Simulation summary

C₃Ti₂Zr in I4/mmm / PET-OMAD-S (machine-learned potential) / cell volume V: 131.4 Å³ / number of atoms in the cell: 12
RbTlO2 in R-3m / PET-OMAD-S (machine-learned potential) / cell volume V (hexagonal axes, 12 atoms): 199.4 Å³
HNiO₄Ru in Pm / r2SCAN+U / cell volume V (7 atoms): 63.98 Å³
Au₅In₃Se₄ in C2/m / MACE-MPA-0 (machine-learned potential) / cell volume V (Z = 2): 668.6 Å³ / volume per atom: 27.86 Å³
Ga4Al2Sb5As in C222 / r2SCAN meta-GGA / cell volume V (Z = 2): 545.1 Å³ / volume per atom: 22.71 Å³
Ge₃Hg₄SnSr₆ in C2 / GGA-PBEsol / cell volume V: 843.0 Å³ / number of atoms in the cell: 28
AlCuF₆K in Pnma / r2SCAN+U / cell volume V (Z = 4): 455.4 Å³
AsGa₃Sb₂ in P3m1 / PBE+D3 / cell volume V (6 atoms): 166.0 Å³
Ga4Te3SSe2 in Cm / r2SCAN meta-GGA / cell volume V: 639.1 Å³ / number of formula units Z: 2
S₇SeSn₃Zr in P3m1 / HSE06+D3(BJ) / cell volume V: 264.0 Å³ / number of atoms in the cell: 12
Al₂PbPtSr in I4mm / MACE-MPA-0 (machine-learned potential) / cell volume V (10 atoms): 236.1 Å³
inverse Heusler Mn₂RuSi / GGA-PBE (remark: doubtful) / cell volume V (Z = 4): 193.5 Å³
Cl₆Li₂Pt in Fm3̄m / PET-OMat-S (machine-learned potential) / cell volume V (36 atoms): 881.7 Å³ / volume per atom: 24.49 Å³
F₃H₂Na in Cmcm / GGA-PBE / cell volume V: 291.6 Å³ / number of formula units Z: 4 / volume per atom: 12.15 Å³
CuAlS2 in P63/mmc / GGA-PBEsol / cell volume V (Z = 2): 145.9 Å³
Xe in Im3̄m / HSE06+D3 / cell volume V: 146.1 Å³ / number of atoms in the cell: 2 / volume per atom: 73.06 Å³
CoErIn₅ in P4/mmm / r2SCAN meta-GGA / cell volume V: 151.9 Å³ / number of atoms in the cell: 7 / volume per atom: 21.70 Å³
Cu6In2BiSb in P-6m2 / GGA-PBEsol / cell volume V (Z = 1): 175.7 Å³
F₆PbTh in P6̄m2 / GGA-PBE / cell volume V (Z = 1): 117.8 Å³ / volume per atom: 14.73 Å³
AgCl₈Na₂Sb in P2/m / r2SCAN+rVV10 / cell volume V (12 atoms): 315.5 Å³
Cd₈S₆SeTe in Pm / r2SCAN meta-GGA / cell volume V: 431.7 Å³ / number of atoms in the cell: 16
Cu₁₁O₆ in C2/m / r2SCAN meta-GGA / cell volume V (34 atoms): 437.2 Å³
CuNi₂Sb in P4/mmm / DFT-LDA / cell volume V: 49.91 Å³ / number of atoms in the cell: 4
In₃PdSr in Pnma / r2SCAN meta-GGA / cell volume V: 500.0 Å³ / number of formula units Z: 4